Task: estimate the DFT-r2SCAN result for KCu(CO3)2 (R-3).
Answer: magnetisation 0.20 T

Q: What does DFT-r2SCAN give for Sc6Ag2Al (Immm)?
A: The magnetisation is 0.037 T and the spin polarisation at Fermi level is -3 %.

Task: estimate the DFT-r2SCAN result for Fe₂ScB₂ (I4/mmm).
Answer: magnetisation 0.77 T and spin polarisation at Fermi level 32 %

Task: estimate the r2SCAN+U result for Pu₃KRb₂O₁₂ (R3̄m).
Answer: magnetisation 0.037 T

Q: What does DFT-r2SCAN give for NiCo₂ScC (P4/mmm)?
A: The magnetisation is 0.64 T and the spin polarisation at Fermi level is -31 %.

Q: What does DFT-r2SCAN give for In₂Ni₃La (P6̄2m)?
A: The magnetisation is 0.049 T and the spin polarisation at Fermi level is -4 %.

Q: What does r2SCAN+rVV10 give for Mn2TaSe6 (C2/m)?
A: The magnetisation is 0.40 T and the spin polarisation at Fermi level is 77 %.

Task: estimate the r2SCAN+U result for CrMnCuO₄ (Imma).
Answer: magnetisation 0.97 T and spin polarisation at Fermi level 100 %

Q: What does DFT-r2SCAN give for Na3EuTi2Nb2O12 (P1)?
A: The magnetisation is 0.30 T.

Q: What does r2SCAN+rVV10 give for Sr₅C₄S (Cm)?
A: The magnetisation is 0.035 T and the spin polarisation at Fermi level is -23 %.

Q: What does r2SCAN+U give for W₃O₁₃P₂ (P2₁/m)?
A: The magnetisation is 0.039 T and the spin polarisation at Fermi level is 44 %.

Task: estimate the DFT-r2SCAN result for CrMn₄S₈ (R3̄m).
Answer: magnetisation 0.88 T and spin polarisation at Fermi level 88 %